DFT results

Cu2ZnSnO4 in C2/c by r2SCAN+rVV10 → unit cell volume 392.0 Å³, number of atoms in the cell 32
C3H12InN in R3m by SevenNet-0+D3(BJ) (machine-learned potential) (remark: doubtful: it relaxed to a cell whose proportions differ from the given one's by over 8%) → conventional cell volume (hexagonal axes, Z = 3) 582.7 Å³